First-principles data

r2SCAN+U gives monoclinic RbNa₂Mn₃(P₂O₇)₂Cl in C2/c a Rb 4p orbital occupancy per atom of 6.0, a rubidium 4p band centre (filled states only, valence band top at zero) of -9.89 eV, a Mn 3d orbital occupancy per atom of 5.2, a manganese 3d band centre (filled states only, valence band top at zero) of -2.25 eV, a P 3p orbital occupancy per atom of 1.1 and a phosphorus 3p band centre (filled states only, valence band top at zero) of -6.30 eV.
r2SCAN meta-GGA gives WNi in P21/m a W 5d orbital occupancy per atom of 5.1, an occupied W 5d band centre relative to EF of -2.96 eV, a Ni 3d orbital occupancy per atom of 8.8 and an occupied Ni 3d band centre relative to EF of -2.29 eV.
r2SCAN+rVV10 gives rhombohedral K₄LaAc₃Se₈ in R3̄m a K 3p orbital occupancy per atom of 6.0, a potassium 3p band centre (filled states only, valence band top at zero) of -12.66 eV, a La 5d orbital occupancy per atom of 1.7, a La 4f orbital occupancy per atom of 0.2, a lanthanum 4f band centre (filled states only, valence band top at zero) of -0.50 eV and an Ac 6d orbital occupancy per atom of 1.8.
r2SCAN meta-GGA predicts that hexagonal Dy₃WO₆(BO₃) in P6₃ has an O 2p orbital occupancy per atom of 4.9 and an oxygen 2p band centre (filled states only, valence band top at zero) of -2.10 eV.